Simulation summary

compound; symmetry; method; remark; result
Ag; Fm-3m; SCAN; -; cell volume (4 atoms) 68.49 Å³
orthorhombic PbSn3O4; Amm2; SevenNet-0+D3(BJ) (machine-learned potential); -; "unit cell volume 288.5 Å³; number of formula units Z 2"
KGe2Br5; I4/mcm; PBE; -; "volume of the unit cell 1042 Å³; number of atoms in the cell 32; volume per atom 32.56 Å³"
rhombohedral Ta2WB6; R-3m; LDA; -; "unit cell volume (hexagonal axes) 236.6 Å³; number of atoms in the cell 27"
rhombohedral K8Bi7SbO24; R3; HSE06; -; "unit-cell volume (hexagonal axes) 2023 Å³; number of formula units Z 3"
monoclinic GaReO4; C2/m; HSE06; -; "unit cell volume (Z = 4) 247.0 Å³; volume per atom 10.29 Å³"
tetragonal Mo2C; I4/mcm; r2SCAN; -; cell volume (12 atoms) 140.6 Å³
tetragonal LaFeSb2; P4/nmm; r2SCAN+rVV10; "not the ground state; doubtful"; unit cell volume (8 atoms) 191.8 Å³
orthorhombic W2IrPt; Pmm2; TPSS; -; "conventional cell volume 60.01 Å³; number of atoms in the cell 4"
PdSiS; Pca21; r2SCAN; -; "unit cell volume (12 atoms) 197.4 Å³; volume per atom 16.45 Å³"
tetragonal ordered SrHf0.5Ti0.5O3; P4mm; PBE; -; unit-cell volume (10 atoms) 132.5 Å³
orthorhombic TaNb3Mo4; Pmmm; PBEsol; -; "cell volume 130.4 Å³; number of formula units Z 1"